r2SCAN with HSE06 band edges run on perovskite CaZrS3 (Pnma, No. 62), Cl substituting for S (ClS), site 4c at 0.46 0.25 0.63, in the growth that favours it most finished: formation energy with Fermi level at valence band top (charge +1) = -1.31 eV, formation energy with Fermi level at valence band top (charge 0) = 0.72 eV